Computed values

At the r2SCAN with spin–orbit coupling level, holes in MgO2 (space group Pa-3) shows a Seebeck coefficient at 300 K (doping 1e+18 per cm³) of 768 μV/K, a Seebeck coefficient at 300 K (doping 1e+19 per cm³) of 570 μV/K, a Seebeck coefficient at 300 K (doping 1e+20 per cm³) of 372 μV/K and a Seebeck coefficient at 300 K (doping 1e+21 per cm³) of 182 μV/K.
At the HSE06 with spin–orbit coupling level, mobile electrons in Sr$_2$Bi$_2$O$_5$ (space group P2$_1$/m) shows a Seebeck coefficient at 300 K (doping 1e+18 per cm³) of -585 μV/K, a Seebeck coefficient at 300 K (doping 1e+19 per cm³) of -388 μV/K, a Seebeck coefficient at 300 K (doping 1e+20 per cm³) of -203 μV/K and a Seebeck coefficient at 300 K (doping 1e+21 per cm³) of -55 μV/K.
According to HSE06 with spin–orbit coupling, electrons in Ba3PdAl10O20 (space group C2/m) (remark: The electrons are so heavy that they may hop rather than move in bands, which the calculation assumes) has a Seebeck coefficient at 300 K (doping 1e+18 per cm³) of -733 μV/K, a Seebeck coefficient at 300 K (doping 1e+19 per cm³) of -535 μV/K, a Seebeck coefficient at 300 K (doping 1e+20 per cm³) of -335 μV/K and a Seebeck coefficient at 300 K (doping 1e+21 per cm³) of -120 μV/K.
According to HSE06 with spin–orbit coupling, hole-type charge carriers in Rb$_3$BAs$_2$ (space group C2/c) has a Seebeck coefficient at 300 K (doping 1e+18 per cm³) of 578 μV/K, a Seebeck coefficient at 300 K (doping 1e+19 per cm³) of 382 μV/K, a Seebeck coefficient at 300 K (doping 1e+20 per cm³) of 197 μV/K and a Seebeck coefficient at 300 K (doping 1e+21 per cm³) of 68 μV/K.
At the HSE06 with spin–orbit coupling level, holes in BaCdS2 (space group Pnma) shows a Seebeck coefficient at 300 K (doping 1e+18 per cm³) of 605 μV/K, a Seebeck coefficient at 300 K (doping 1e+19 per cm³) of 408 μV/K, a Seebeck coefficient at 300 K (doping 1e+20 per cm³) of 222 μV/K and a Seebeck coefficient at 300 K (doping 1e+21 per cm³) of 67 μV/K.
According to r2SCAN with spin–orbit coupling, hole-type charge carriers in BaAsSe$_2$ (space group C2) has a Seebeck coefficient at 300 K (doping 1e+18 per cm³) of 587 μV/K, a Seebeck coefficient at 300 K (doping 1e+19 per cm³) of 394 μV/K, a Seebeck coefficient at 300 K (doping 1e+20 per cm³) of 234 μV/K and a Seebeck coefficient at 300 K (doping 1e+21 per cm³) of 102 μV/K.
According to r2SCAN with spin–orbit coupling, holes in Zn3Al2SeS5 (space group R3) has a Seebeck coefficient at 300 K (doping 1e+18 per cm³) of 606 μV/K, a Seebeck coefficient at 300 K (doping 1e+19 per cm³) of 409 μV/K, a Seebeck coefficient at 300 K (doping 1e+20 per cm³) of 217 μV/K and a Seebeck coefficient at 300 K (doping 1e+21 per cm³) of 60 μV/K.
At the HSE06 with spin–orbit coupling level, mobile electrons in InB$_5$O$_8$(OH)$_2$ (space group C2) shows a Seebeck coefficient at 300 K (doping 1e+18 per cm³) of -516 μV/K, a Seebeck coefficient at 300 K (doping 1e+19 per cm³) of -320 μV/K, a Seebeck coefficient at 300 K (doping 1e+20 per cm³) of -142 μV/K and a Seebeck coefficient at 300 K (doping 1e+21 per cm³) of -33 μV/K.